Formula; Symmetry; System; Functional; Result
P-4m2 CdZnTe2(100) [zincblende (110)] on P63/mmc InGaO3(10-12); -; -; r²SCAN+rVV10 with HSE06 band edges; "valence band discontinuity ΔEv (positive if higher in the film) 3.02 eV; conduction band discontinuity ΔEc (positive if higher in the film) 1.25 eV"
WRe2C2; P63/mmc; face: (0 0 1), rich: C; r2SCAN meta-GGA; γ_(001) (most stable termination, C-rich limit) 3.57 J m⁻²
Au4MgSnZn2; R-3m; -; r2SCAN meta-GGA; resistivity–mean free path product along the worst axis 10.4 ×10⁻¹⁶ Ω m²
HgZnTe2; P-4m2; F on Te's site, in the growth that favours it most; r²SCAN+rVV10 with HSE06 band edges; defect formation energy with EF halfway between the VBM and CBM 1.41 eV